At the r2SCAN meta-GGA level, ScCoBC in Pmm2 (SL with (m, n) = (1, 1)) shows a bulk modulus of 161 GPa.
According to r2SCAN meta-GGA, CuRhGeS$_4$ in Imma has a shear modulus G of 57.9 GPa, a modulus of elasticity in tension of 147 GPa, a Poisson's coefficient ν of 0.27, a ρ of 5.05 g/cc, a hydrostatic bulk modulus of 106 GPa and an A^U of 0.23.
According to r2SCAN meta-GGA, CuAu3Al2 in Imma has an ω$_p$ of 7.57 eV, an RMS Fermi velocity of 12.2 ×10⁵ m/s, a ρλ of 10.8 ×10⁻¹⁶ Ω m², a minimum plasma energy ħω_p of 7.26 eV, a largest principal plasma frequency of 7.95 eV and a best-axis ρλ of 9.57 ×10⁻¹⁶ Ω m².
At the GGA-PBEsol level, hcp tantalum metal in P6$_3$/mmc shows a mean density of states in a window of roughly ±0.2 eV centred on E$_F$ of 1.287 states/eV per atom and a ΔE (vs. Cccm phase) of 182.3 meV/atom.
At the r²SCAN+rVV10 and r²SCAN level, AgAlGeSe4 in I-4 shows a maximum longitudinal piezoelectric modulus e of 0.16 C/m², a maximum longitudinal piezoelectric strain coefficient of 2.9 pC/N, a largest shear component of the piezoelectric strain tensor of 5.5 pC/N, a magnitude of the piezoelectric charge constant under hydrostatic pressure of 0.0 pC/N, an effective g$_{33}$ along the optimum direction of 34.5 mV m/N and a highest electromechanical coupling constant K² (thickness mode) of 0.4 %.
At the AFQMC on cohesion (with the RPA's size correction) level, wurtzite-derived Mg$_2$SbN$_3$ in Cmc2$_1$ shows an AFQMC cohesive energy of 3.95 eV atom⁻¹ and a relative correlation contribution to the cohesive energy of 52.9 %.
According to r2SCAN meta-GGA, Li$_2$PtSi$_3$ in P6$_3$/mmc has a DOS at the Fermi level of 0.034 per eV per atom.
According to r2SCAN meta-GGA, AgHfNZr2 in P4/mmm has an ε$_1$ at 633 nm of 3.5 and an optical dielectric constant (imaginary part, 633 nm) of 21.
According to r²SCAN+U, nickel molybdate (NiMoO$_4$) in P2$_1$/c has a bulk/shear modulus ratio of 2.00, a longitudinal wave speed c$_L$ of 5.61 km s⁻¹, a shear sound velocity of 3.07 km s⁻¹, an average acoustic velocity of 3.43 km s⁻¹, a Θ$_D$ of 437 K and a κ$_{min}$ of 1.2 W/mK.
At the r2SCAN meta-GGA level, LaGa$_4$Ge$_2$ in C2 shows a calculated band-gap energy of 0.00 eV.
At the r²SCAN+rVV10 level, digallium tritelluride (Ga$_2$Te$_3$) in P4$_2$/mnm shows a ρ of 5.44 g/cc and a cohesive energy of 3.06 eV atom⁻¹. Experimentally, Ga2Te3 (F-43m) has a cohesive energy of 3.04 eV per atom (heats of formation). Experimentally, Ga2Te3 (α, F-43m) has a density of 5.57 g/cm³ (300 K).
At the r2SCAN meta-GGA level, SrRhF$_6$ in R-3 shows an electron effective mass m$_e$* along the c direction of 26 m_0.
At the r2SCAN meta-GGA level, Na$_2$HPO$_4$·H$_2$O in P-1 shows an electric field gradient V$_{zz}$ at P of 4.96 ×10²¹ V/m² and an asymmetry parameter η of the P EFG tensor of 0.33.
According to r2SCAN meta-GGA, the (100) face of Sc$_3$SnB in Pm-3m (ScSn termination above Sc$_2$B and, on the other side, Sc$_2$B termination above ScSn) has an average surface energy of 1.42 J/m2 and an azimuthally averaged mean surface stress (tensile > 0) of 0.9 N/m.
According to r2SCAN meta-GGA, Nb$_2$VFe$_3$ in P6$_3$/mmc has an electric field gradient V$_{zz}$ at Nb of -0.71 ×10²¹ V/m², an asymmetry parameter η of the Nb EFG tensor of 0.00, an absolute value of eQV_zz/h at the niobium nucleus of 5.50 MHz, a Nb NQR frequency ν$_{NQR}$ (highest line) of 0.916 MHz, an electric field gradient V$_{zz}$ at V of -2.74 ×10²¹ V/m² and an asymmetry parameter η of the V EFG tensor of 0.00.
At the r2SCAN meta-GGA level, Cs$_2$CaI$_4$ in I4/mmm ((001)-plane biaxial strain: -0.8%) shows a lowest ω$_{opt}$(Γ) (< 0 if imaginary) of 23.79 cm^-1, an average ε$_∞$ of 2.960, a static refractive index n(0) averaged over directions of 1.720 and a birefringence (n$_e$ − n$_o$) of -0.011.
At the r²SCAN+rVV10 level, Tl$_2$CdZrSe$_4$ in I-42m shows a heat of formation of -0.89 eV atom⁻¹.
At the r2SCAN meta-GGA level, SnTaO$_3$ in C2 shows a ρ of 6.91 g/cc, an energy above the convex hull of competing phases of 108 meV/atom, a cohesive energy of 6.31 eV atom⁻¹ and a total density of states (TDOS) at E$_F$ of 0.01 per eV per atom.
According to r2SCAN meta-GGA, BaMgAu$_2$Al in I-4m2 has an absolute value of eQV_zz/h at the magnesium nucleus of 3.68 MHz, a Mg NQR frequency ν$_{NQR}$ (highest line) of 1.11 MHz, an electric field gradient V$_{zz}$ at Al of -0.72 ×10²¹ V/m², an asymmetry parameter η of the Al EFG tensor of 0.00, an absolute value of eQV_zz/h at the aluminum nucleus of 2.55 MHz and an Al NQR frequency ν$_{NQR}$ (highest line) of 0.765 MHz.
According to HSE06 with spin–orbit coupling, holes in Li$_2$In$_2$SiS$_6$ in Cc has a thermoelectric power (TEP) at room temperature with doping of 1e+18 per cubic centimetre of 565 μV K⁻¹, a thermoelectric power (TEP) at room temperature with doping of 1e+19 per cubic centimetre of 371 μV K⁻¹, a thermoelectric power (TEP) at room temperature with doping of 1e+20 per cubic centimetre of 200 μV K⁻¹ and a thermoelectric power (TEP) at room temperature with doping of 1e+21 per cubic centimetre of 76 μV K⁻¹.
According to r²SCAN+D3(BJ), ScBiO2I2 in P4mm (remark: without LO-TO splitting) has a maximum zone-center phonon frequency (no LO-TO splitting) of 494 cm^-1.
According to r²SCAN+rVV10, Tl4PuCl7 in C2/m has a net magnetization of 0.00 μB per atom.
According to phonons at Γ and the response to a field (r²SCAN+U+rVV10), PbCuAsO4 in P2/c (temperature: 600, bands: hse06, carriers: electrons, doping: 19) has an ε$_s$ (AMSET input) of 11.1 and an effective polar optical phonon energy ħω_po of 33 meV.
According to r2SCAN meta-GGA, Be$_2$(BO$_3$)(NO$_3$) in P2$_1$ has a net magnetization of 0.00 μB per atom.
According to r2SCAN meta-GGA, MnPd2 in Pnma (at 300 K) has a wavenumber below which modes carry 50% of the heat in a polycrystal with 100 nm grains of 81 cm^-1 and a wavenumber below which modes carry 90% of the heat in a polycrystal with 100 nm grains of 151 cm^-1.
According to r²SCAN+rVV10, Mg$_2$CoSe$_3$ in P-3m1 (remark: the magnetic order is undecided) has a net magnetization of 0.27 μB per atom.
According to SCAN, Hf substituting for Ti (next to 2 C and 4 N) in Ti3Nb2CN4 in C2/m (11.1% Hf) has a mean density of states in a window of roughly ±0.4 eV centred on E$_F$ of 0.379 states/eV per atom.
According to mBEEF, Ta$_5$Fe in P4/mmm ((100)-plane biaxial strain: -2.4%) has a mean density of states in a window of roughly ±0.2 eV centred on E$_F$ of 0.912 states/eV per atom, a spin polarization near the Fermi level of 8.02 % and a max. atomic spin moment m$_s$ of 1.577 Bohr magnetons.
At the G0W0+BSE level, CuC2N3 in Cmcm shows a binding energy E$_b$ of the lowest-energy direct exciton of 0.495 eV, a lowest optically allowed excitonic transition energy of 3.069 eV and an index of refraction at 589 nm (excitons included) of 2.449.
According to G0W0 with the Bethe-Salpeter equation (from r²SCAN), CaFe2O4-type calcium gallate has a lowest zero-momentum exciton energy E$_X$ (G0W0/BSE) of 5.58 eV and a calculated electron–hole binding energy counted in the optical gap E$_{opt}$ of 0.26 eV.
At the r²SCAN+rVV10 level, Sn5S2I6 in C2/m shows an energy above the ground-state hull of 4 meV/atom, a cohesive energy of 3.01 eV atom⁻¹, a ρ of 5.32 g/cc and a formation energy E$_f$ calculated with spin–orbit coupling (SOC) of -0.511 eV atom⁻¹.
At the PET-MAD-S 1.6 (machine-learned potential) level, ZrAuSn2 in P4/mmm shows a heat of formation of -0.34 eV atom⁻¹.